First-principles data

Within r²SCAN+rVV10, BiSe2 [C2/m] is found to have an E_f of -0.35 eV atom⁻¹. Y3ScIr4 [#123] was studied in r2SCAN, where its E_f equals -0.91 eV atom⁻¹. InGa3AlP5 [#44] was studied in PBEsol, where its E_f equals -0.39 eV atom⁻¹. Within PBEsol, Sn3Pb6Si [#160] is found to have an E_f of 0.28 eV atom⁻¹. Within r2SCAN, Ni2Nb9S6 [#189] is found to have an E_f of -0.89 eV atom⁻¹. La2HfO4 [#25] was studied in r2SCAN, where its E_f equals -3.40 eV atom⁻¹. Ta5Se2 [I4/mmm] was studied in r²SCAN+rVV10, where its E_f equals -0.47 eV atom⁻¹. Within vdW-DF-cx, Al2SSe2 [#12] (remark: doubtful: it includes the strain energy of another functional's geometry) is found to have an E_f of -0.97 eV atom⁻¹.